Calculated properties

Q: What does r2SCAN+rVV10 give for C4H4ClN3 [P21/c]?
A: The C 2p electron count per atom (filled states) is 2.5, the occupied C 2p band center relative to the valence band maximum is -5.49 eV, the H 1s electron count per atom (filled states) is 0.6, the occupied H 1s band center relative to the valence band maximum is -6.72 eV, the N 2p electron count per atom (filled states) is 3.9 and the occupied N 2p band center relative to the valence band maximum is -4.36 eV.

Q: What does r2SCAN give for Ti4CN3 [R-3m]?
A: The mean interband contribution to Im ε between 800 and 2500 nm is 16.3, the mean absorption cross section per unit volume of a small sphere in water at wavelengths from 700 to 1350 nm is 5.7 μm² per μm³ and the mean absorption cross section per unit volume of a small sphere in water at wavelengths from 400 to 700 nm is 28.4 μm² per μm³.

Task: estimate the r2SCAN+rVV10 result for CaAl2Te4 [P4/nbm].
Answer: D_calc 4.58 g cm⁻³, energy relative to competing phases 8 meV/atom and crystal binding energy relative to isolated atoms 3.74 eV per atom

Task: estimate the r2SCAN result for YSc3S6 [P21/m].
Answer: principal component of the electric field gradient at the yttrium site 1.15 ×10²¹ V/m² and asymmetry parameter η of the Y EFG tensor 0.87

Q: What does DD-RSH-CAM give for Mg on Ga's site in GaAl2Sb3 [Cc]?
A: The (0/−1) thermodynamic transition level above the valence band edge is 0.03 eV and the (0/−1) thermodynamic transition level below the conduction band edge is 1.61 eV.

Q: What does r2SCAN give for AgCuAl2O4 [P-6m2]?
A: The CB to CB+1 separation ΔE at the CBM k-point is 2.15 eV, the minimum splitting between the top two valence bands near the VBM is 0.96 eV, the mh* along the lightest direction is 2.34 m_0, the depth of the highest opposite-spin valence state below the valence band maximum is 0.00 eV and the energy separation to the next band at the valence band maximum is 1.00 eV.

Task: estimate the r2SCAN result for Sc2Zr5O13 [R3].
Answer: 15 component of the elastic stiffness tensor in Voigt notation -24.1 GPa

Task: estimate the r2SCAN result for AgHg2GaS4 [I-42m].
Answer: electron band mass 0.10 m_0

Task: estimate the r2SCAN result for Ca2YAu6 [C2/m].
Answer: interband contribution to ε2 at 3 eV 8.5 and interband contribution to ε2 at 5 eV 6.2

Q: What does SCAN give for FeB-type ZrGe (under an applied pressure of 2 GPa)?
A: The N(E) within ~0.2 eV of EF is 0.216 states/eV per atom.

Task: estimate the LDA result for Ti3VC2N2 [R-3m] (remark: doubtful: it includes the strain energy of another functional's geometry).
Answer: E_form -1.51 eV per atom

Q: What does PET-OMAD-S (machine-learned potential) give for PdPt3Zn4 [P4/mmm]?
A: The softest optical mode frequency at q = 0 (negative if unstable) is 51.13 cm-1.